Computed values

- trigonal La2O3(0001) on top of fcc Rh(111): r²SCAN+rVV10 (remark: an idealized interface; this method failed its lab check) inverse areal capacitance of the interface with ions free to relax -0.1 m²/F, ΔEOT (relaxed ions) 0.0 Å
- SiO2 on top of Si(111), slab 3 of 3: r²SCAN+rVV10 (remark: an idealized interface; not checked against measurements) inverse areal capacitance of the interface with ions free to relax 5.2 m²/F, ΔEOT (relaxed ions) 1.8 Å